Crystal  Symmetry  Functional  Maximal altermagnetic spin-splitting energy [eV]  Average altermagnetic spin splitting [eV]  Energy by which the lowest altermagnetic ordering is favored over its best non-AM competitor [meV per magnetic atom]
hematite (iron sesquioxide)  -  r2SCAN+U  0.42  0.070  82.9
FeCl2 (iron(II) chloride)  Pnnm  r2SCAN+U+rVV10  0.37  0.061  7.7